Calculated properties

LaAu3Al intermetallic (P6_3/mmc, no. 194) by DFT-r2SCAN => lanthanum 5d density of states at the Fermi energy per eV per lanthanum atom 1.59, lanthanum 4f density of states at the Fermi energy per eV per lanthanum atom 0.14, gold 5d density of states at the Fermi energy per eV per gold atom 0.12, aluminum 3p density of states at the Fermi energy per eV per aluminum atom 0.71
Sr3Ir4Si4 (strontium iridium silicide) (I-43m, no. 217) by DFT-r2SCAN => strontium 4d density of states at the Fermi energy per eV per strontium atom 0.38, iridium 5d density of states at the Fermi energy per eV per iridium atom 0.48, silicon 3p density of states at the Fermi energy per eV per silicon atom 0.33